DFT results

compound; space group; theory; spin magnetisation [T]; experiment
MnPd7As2Te2; I4/mmm; r2SCAN + spin-orbit coupling; 0.23; -
Hf2Fe3Ga4; Fmmm; r2SCAN + spin-orbit coupling; 0.45; -
FeCoPd4; P4/mmm; r2SCAN + spin-orbit coupling; 0.90; -
ZnMn2GeO6; R3; r2SCAN + spin-orbit coupling; 0.92; -
FeCo3B4; Pm; r2SCAN + spin-orbit coupling; 0.19; -
cubic cobalt diselenide; Pa-3; r2SCAN + spin-orbit coupling; 0.23; -
Ni4Pt5; C2/m; r2SCAN + spin-orbit coupling; 0.54; -
MnPd5Au6; Cmmm; r2SCAN + spin-orbit coupling; 0.30; -
Zr2MnRu; Fm-3m; r2SCAN + spin-orbit coupling; 0.36; -
Ti6FeSb2; P-62m; r2SCAN + spin-orbit coupling; 0.06; -
ScTaVO6; P42nm; r2SCAN + spin-orbit coupling; 0.12; -
FeNi5Ir6; Immm; r2SCAN + spin-orbit coupling; 0.13; -
Fe3Ge; I4/mmm; r2SCAN + spin-orbit coupling; 1.84; Fe3Ge (hexagonal, P63/mmc): saturation moment per atom 1.5 μB
MgHf3Co8; P3m1; r2SCAN + spin-orbit coupling; 0.73; -
cobalt disulfide; Pnnm; r2SCAN + spin-orbit coupling; 0.27; CoS2 (pyrite, Pa-3): saturation moment per atom 0.27 μB (given as unpaired electrons per Co, saturation magnetization)
Hf2Mn2Ga; P4/mbm; r2SCAN + spin-orbit coupling; 0.71; -
Ni8RhPt2; C2/m; r2SCAN + spin-orbit coupling; 0.73; -
Co4Ir; I4/m; r2SCAN + spin-orbit coupling; 1.70; -
Fe2PtAl; P4/mmm; r2SCAN + spin-orbit coupling; 1.21; -
Mg2MnSnO6; R3; r2SCAN + spin-orbit coupling; 0.34; -
orthorhombic triiron boride; -; r2SCAN + spin-orbit coupling; 2.10; Fe3B (phase not stated): saturation magnetisation 1.6 T (298 K)
Ni9Ga2Te; P4/mmm; r2SCAN + spin-orbit coupling; 0.16; -
KCuMnCl6; C2; r2SCAN + spin-orbit coupling; 0.25; -
TiNi9In2; P4/mmm; r2SCAN + spin-orbit coupling; 0.13; -